r²SCAN+rVV10 predicts that MgRb2Po2 (Ibam, No. 72) has a Mg–Po nearest-neighbor distance of 2.89 Å and a Rb–Po nearest-neighbor distance of 3.72 Å. DFT-r2SCAN predicts that GaNi2Sc3 (P4/mmm, No. 123) has an electric field gradient V_zz at Ni of 0.19 ×10²¹ V/m², an EFG asymmetry parameter η at the Ni site of 0.00, an abs(C_Q) for Ni of 0.758 MHz, a highest-frequency Ni NQR line of 0.379 MHz, an electric field gradient V_zz at Ga of -3.76 ×10²¹ V/m² and an EFG asymmetry parameter η at the Ga site of 0.00. r²SCAN, from the optical spectrum predicts that ZrTaC2 (I41/amd) has a plasma frequency of the conduction electrons of 6.10 eV. v2-sregTM gives Ni6Ru2Si3Ge (Pm, No. 6) an average DOS within approximately ±0.4 eV of the Fermi level of 0.611 states/eV per atom. r²SCAN+U predicts that CoSrP2O7 (P2_1/c, No. 14) has an rms vibrational amplitude of strontium along a single axis at T = 0 K of 0.041 Å, an rms vibrational amplitude of cobalt along a single axis at T = 0 K of 0.043 Å, an rms vibrational amplitude of phosphorus along a single axis at T = 0 K of 0.040 Å and an rms vibrational amplitude of oxygen along a single axis at T = 0 K of 0.059 Å. r²SCAN+U predicts that NiMg5O6 (C2/m, No. 12) has an average second-order on-site IFC of Mg atoms of 192 N/m, an average second-order on-site IFC of Ni atoms of 206 N/m and an average second-order on-site IFC of O atoms of 199 N/m. r²SCAN with HSE06 band edges predicts that a Sb_Al center in w-aluminium nitride (in the growth that favours it most) has a formation energy (charge +2, Fermi level at VBM) of -1.29 eV, a formation energy (charge +1, Fermi level at VBM) of 1.91 eV, a formation energy (charge 0, Fermi level at VBM) of 5.26 eV, a formation energy (charge -1, Fermi level at VBM) of 10.09 eV, a formation energy (charge -2, Fermi level at VBM) of 15.09 eV and a formation energy (charge -3, Fermi level at VBM) of 20.84 eV. DFT-r2SCAN predicts that PdRhNiZr (Pmmm, No. 47) has a CIELAB lightness L* of 82, an a* (CIELAB colour) of -2, a yellowness (b*) of -3 and a chroma in the CIE L*a*b* colour space of 4. DFT-r2SCAN predicts that Rh2Ga3 (I4/mmm) has a ΔE_f of -0.55 eV atom⁻¹. DFT-r2SCAN predicts that AlFeCrW (F-43m, No. 216) has a magnetic moment of 0.28 μ_B/atom. DFT-r2SCAN gives Y2Ti4Co3N3 (C2/c) a largest magnetic moment from the spin density integrated over an atomic sphere of 1.46 μ_B and a relative energy of the lowest-lying non-altermagnetic spin structure (lowest altermagnet taken as zero) of -23 meV per magnetic atom. DFT-r2SCAN gives AlW2 (P-3m1, No. 164) an average atomic basin volume of tungsten from Bader analysis of 19.3 Å3 and an average atomic basin volume of aluminum from Bader analysis of 8.0 Å3. DFT-r2SCAN predicts that SnZn4Pt3Sr2 (P-4m2, No. 115) has an electronic density of states at the Fermi level N(E_F) of 0.30 per eV per atom. r²SCAN+rVV10 predicts that SrF2(110) covered by SrHg(110) (remark: this method failed a lab check: work of separation) has an ideal work of separation (W_sep) of 0.864 J/m2. DFT-HSE06 gives Ag3SO4F (P-43m, No. 215) (at 4 GPa) a calculated minimum direct band gap of 3.797 eV. DFT-r2SCAN predicts that RhPd2Pt6 (C2/m) has an ε_1 at 633 nm of -26 and an ε_2 at 633 nm of 17. DFT-r2SCAN predicts that Ga2Fe7Y3 (R-3m, No. 166) has an Y 4d partial density of states at the Fermi level per eV per Y atom of 0.35, a Fe 3d partial density of states at the Fermi level per eV per Fe atom of 0.60, a Ga 4s partial density of states at the Fermi level per eV per Ga atom of 0.038 and a Ga 4p partial density of states at the Fermi level per eV per Ga atom of 0.33. DFT-r2SCAN predicts that Cu2RhO2(SeO4) (C2/c) has a logarithmic volume derivative of the magnetic moment of 0.38 and an incompressibility K of 136 GPa. DFT-r2SCAN predicts that Ba2MgIn3Ge4 (P-4m2) has a mean Bader effective charge Q_B of Ba of 1.28 e, a mean Bader effective charge Q_B of Mg of 1.45 e, a mean Bader effective charge Q_B of In of 0.13 e and a mean Bader effective charge Q_B of Ge of -1.10 e. r²SCAN+DMFT at 600 K with a fixed double counting, paramagnetic predicts that CuV3Se6 (P-1) (double counting: fixed, bands: r2scan, kelvin: 600) has a gap in the paramagnetic DMFT spectral function of 0.0 eV, a largest long-time local moment (z component, paramagnetic DMFT) of 1.26 μ_B and a max. local √⟨m_z²⟩ (DMFT) of 2.13 μ_B. DFT-r2SCAN gives wolframite-type InVO4 (P2/c) an O 2p electron count per atom (filled states) of 4.8 and a band center ε_2p − E_VBM of occupied O states of -2.50 eV. DFT-r2SCAN gives Al3Cu2Ca (P6/mmm, No. 191) an unscreened plasma frequency of 5.51 eV, a r.m.s. Fermi speed of 8.90 ×10⁵ m/s, an electrical resistivity times electron MFP of 15.0 ×10⁻¹⁶ Ω m², a min. plasma freq. of 5.36 eV, a largest intraband plasma frequency of 5.58 eV and a ρ_0λ along the best axis of 14.7 ×10⁻¹⁶ Ω m². DFT-r2SCAN gives MoCd3Na4O8 (R-3m, No. 166) an E_hull of 77 meV/atom, an E_coh of 3.92 eV atom⁻¹ and a crystal density of 5.38 g/cm3. r²SCAN+rVV10 gives Be4HgSe5 (P3, No. 143) a calculated electronic band gap of 1.04 eV.